Computed values

With PBE+D3(BJ), we obtain for trigonal ordered InTe0.25Se0.25S0.5 [P3m1] a unit cell volume of 232.6 Å³, a number of atoms in the cell of 8 and a volume per atom of 29.07 Å³. With DFT-r2SCAN, we obtain for Zr$_2$Ga [I4/mcm, No. 140] a unit cell volume of 243.8 Å³, a number of formula units Z of 4 and a volume per atom of 20.32 Å³. With DFT (LDA), we obtain for Ta3Mo2 [R-3m] a unit cell volume (hexagonal axes) of 244.7 Å³ and a number of formula units Z of 3. With DFT (LDA), we obtain for tetragonal calcium disilicide a unit cell volume of 232.9 Å³, a number of formula units Z of 4 and a volume per atom of 19.41 Å³.